According to PBE0, the Hf-Ga pair (Hf_Si–Ga_Si) in α-quartz silica (remark: Ga_Si–Hf_Si(0) has rearranged away from the named sites) has an association energy (> 0 is attractive) for (Ga_Si-Hf_Si)^{0} formed from Ga_Si^{0} + Hf_Si^{0} of 0.36 eV.
According to r2SCAN meta-GGA, the Sn-Cu pair (Sn_Zn–Cu_Zn) in wurtzite zinc oxide has an association energy (> 0 is attractive) for (Cu_Zn-Sn_Zn)^{2+} formed from Cu_Zn^{0} + Sn_Zn^{2+} of 0.24 eV and an association energy (> 0 is attractive) for (Cu_Zn-Sn_Zn)^{1+} formed from Cu_Zn^{0} + Sn_Zn^{1+} of 0.76 eV.
According to HSE06 hybrid DFT, the H-Mg pair (H_i–Mg_B) in hexagonal boron nitride has an association energy (> 0 is attractive) for Fermi level at the valence band maximum of 1.35 eV, an association energy (> 0 is attractive) for Fermi level in the middle of the gap of 3.47 eV, an association energy (> 0 is attractive) for Fermi level at the conduction band minimum of -0.32 eV and an association energy (> 0 is attractive) for neutral pair from neutral constituents of 5.24 eV.
According to HSE06 hybrid DFT, the N-Si pair (N_i–Si_Ga) in wurtzite gallium nitride has an association energy (> 0 is attractive) for (Si_Ga-N_i)^{2+} formed from Si_Ga^{1+} + N_i^{1+} of -0.47 eV, an association energy (> 0 is attractive) for (Si_Ga-N_i)^{1+} formed from Si_Ga^{1+} + N_i^{0} of 0.49 eV and an association energy (> 0 is attractive) for (Si_Ga-N_i)^{0} formed from Si_Ga^{1+} + N_i^{1-} of 1.29 eV.
According to HSE06 hybrid DFT, Ga on Al's site next to Ti on Al's site in α-Al2O3 in R-3c (remark: some electrons of Ga_Al(-2) may be the host's own) has an association energy (> 0 is attractive) for Fermi level at the conduction band minimum of -0.57 eV.
According to HSE06 hybrid DFT, the O-vacancy pair (O_i–V_Si) in zincblende Si0.5Ge0.5 in F-43m, no. 216 (ordered arrangement of the alloy atoms) (remark: v_Si–O_i(0) can rearrange into a lower defect) has an association energy (> 0 is attractive) for Fermi level at the valence band maximum of 1.07 eV and an association energy (> 0 is attractive) for neutral pair from neutral constituents of 1.20 eV.
According to r2SCAN meta-GGA, the Hf-Ge pair (Hf_Si–Ge_Si) in beta-silicon nitride in P63/m, no. 176 has an association energy (> 0 is attractive) for (Ge_Si-Hf_Si)^{0} formed from Ge_Si^{0} + Hf_Si^{0} of -0.06 eV and an association energy (> 0 is attractive) for (Ge_Si-Hf_Si)^{2-} formed from Ge_Si^{2-} + Hf_Si^{0} of 0.62 eV.
According to HSE06 hybrid DFT, the La-F pair (La_Hf–F_O) in HfO2 (hafnium oxide) in Pca21, no. 29 (remark: the host may rearrange around F_O–La_Hf(+2); the host may rearrange around La_Hf(+1)) has an association energy (> 0 is attractive) for (F_O-La_Hf)^{2+} formed from F_O^{1+} + La_Hf^{1+} of 0.10 eV.
At the HSE06 hybrid DFT level, C on O's site next to W on In's site in bixbyite In2O3 in Ia-3 (remark: C_O–W_In(+7) has rearranged away from the named sites; the host may rearrange around C_O–W_In(+7); C_O–W_In(+7) may not be converged; the host may rearrange around C_O(+4); a level of C_O–W_In may be missing) shows an association energy (> 0 is attractive) for (C_O-W_In)^{7+} formed from C_O^{4+} + W_In^{3+} of -3.86 eV.
At the HSE06 hybrid DFT level, Si on Hf's site next to Ta on Hf's site in HfZrO4 in Pc (an ordered alloy) shows an association energy (> 0 is attractive) for Fermi level at the host's own trapped hole's level of 0.13 eV, an association energy (> 0 is attractive) for Fermi level in the middle of the gap of 0.38 eV and an association energy (> 0 is attractive) for neutral pair from neutral constituents of 0.15 eV.
At the HSE06 hybrid DFT level, the Mg-La pair (Mg_Zr–La_Zr) in monoclinic zirconia (remark: the host may rearrange around La_Zr–Mg_Zr(+1); a lower state of La_Zr–Mg_Zr(+1) may be missing; the host may rearrange around La_Zr(+2); the host may rearrange around Mg_Zr(+2)) shows an association energy (> 0 is attractive) for Fermi level at the host's own trapped hole's level of 0.76 eV.
At the HSE06 hybrid DFT level, La on Hf's site next to a vacancy of O in HfSiO4 in I41/amd shows an association energy (> 0 is attractive) for Fermi level at the valence band maximum of 0.64 eV, an association energy (> 0 is attractive) for Fermi level in the middle of the gap of 0.79 eV and an association energy (> 0 is attractive) for neutral pair from neutral constituents of 3.59 eV.
At the HSE06 hybrid DFT level, P on Se's site next to a vacancy of W in 2H-WSe2 in P63/mmc (remark: P_Se–v_W(-3) may not be converged; P_Se–v_W can rearrange into a lower defect) shows an association energy (> 0 is attractive) for Fermi level at the conduction band minimum of -0.44 eV.
According to r2SCAN meta-GGA, the S-Li pair (S_O–Li_Ga) in beta-gallium oxide in C2/m, no. 12 (remark: Li_Ga–S_O(+4) has rearranged away from the named sites; S_O(+4) may not be converged; the host may rearrange around S_O(+4)) has an association energy (> 0 is attractive) for (Li_Ga-S_O)^{4+} formed from Li_Ga^{0} + S_O^{4+} of 6.09 eV.
According to HSE06 hybrid DFT, the vacancy-Hf pair (V_N–Hf_Al) in w-aluminum nitride has an association energy (> 0 is attractive) for Fermi level at the valence band maximum of -1.65 eV, an association energy (> 0 is attractive) for Fermi level in the middle of the gap of -0.36 eV, an association energy (> 0 is attractive) for Fermi level at the conduction band minimum of 3.52 eV and an association energy (> 0 is attractive) for neutral pair from neutral constituents of 2.65 eV.
At the r2SCAN meta-GGA level, Sn on Ga's site next to a vacancy of In in InGaZnO4 in P2/m (an ordered alloy) (remark: the host may rearrange around Sn_Ga–v_In(+1); Sn_Ga–v_In can rearrange into a lower defect; the host may rearrange around v_In(0)) shows an association energy (> 0 is attractive) for (Sn_Ga-V_In)^{1+} formed from Sn_Ga^{1+} + V_In^{0} of 0.20 eV.
At the PBE0 level, B on Si's site next to O on N's site in Si2N2O in Cmc21 shows an association energy (> 0 is attractive) for (B_Si-O_N)^{1+} formed from B_Si^{0} + O_N^{1+} of 0.95 eV, an association energy (> 0 is attractive) for (B_Si-O_N)^{0} formed from B_Si^{1-} + O_N^{1+} of 2.01 eV and an association energy (> 0 is attractive) for (B_Si-O_N)^{2-} formed from B_Si^{1-} + O_N^{1-} of -0.32 eV.
According to r2SCAN meta-GGA, the Y-Na pair (Y_Ca–Na_Ca) in cubic calcium fluoride (remark: the host may rearrange around Na_Ca–Y_Ca(-2); the host may rearrange around Y_Ca(-1)) has an association energy (> 0 is attractive) for (Na_Ca-Y_Ca)^{2-} formed from Na_Ca^{1-} + Y_Ca^{1-} of -0.29 eV.
At the r2SCAN meta-GGA level, the vacancy-Si pair (V_Y–Si_Y) in cubic yttrium oxide in Ia-3, no. 206 (remark: the host may rearrange around Si_Y–v_Y(-4); Si_Y–v_Y(-4) may not be converged) shows an association energy (> 0 is attractive) for (Si_Y-V_Y)^{4-} formed from Si_Y^{1-} + V_Y^{3-} of 0.19 eV.
According to HSE06 hybrid DFT, the N-N pair (N_O–N_O) in rutile tin dioxide has an association energy (> 0 is attractive) for Fermi level in the middle of the gap of 1.25 eV, an association energy (> 0 is attractive) for Fermi level at the conduction band minimum of -0.25 eV and an association energy (> 0 is attractive) for neutral pair from neutral constituents of -0.01 eV.
At the r2SCAN meta-GGA level, In on Ge's site next to In on Ge's site in diamond-cubic Ge in Fd-3m shows an association energy (> 0 is attractive) for (In_Ge-In_Ge)^{2-} formed from In_Ge^{1-} + In_Ge^{1-} of -0.70 eV.
At the HSE06 hybrid DFT level, the H-vacancy pair (H_i–V_O) in hexagonal lanthanum oxide in P-3m1, no. 164 (remark: a level of v_O(-1) may be missing) shows an association energy (> 0 is attractive) for (V_O-H_i)^{2-} formed from V_O^{1-} + H_i^{1-} of 0.13 eV.
According to HSE06 hybrid DFT, the C-Te pair (C_i–Te_Si) in diamond cubic silicon has an association energy (> 0 is attractive) for (Te_Si-C_i)^{2+} formed from Te_Si^{2+} + C_i^{0} of 0.87 eV.
According to HSE06 hybrid DFT, the N-Al pair (N_O–Al_Ti) in anatase titanium dioxide in I41/amd, no. 141 (remark: Al_Ti–N_O(+6) may not be converged; the host may rearrange around N_O(+7); N_O(+7) may not be converged) has an association energy (> 0 is attractive) for (Al_Ti-N_O)^{6+} formed from Al_Ti^{1-} + N_O^{7+} of 1.86 eV.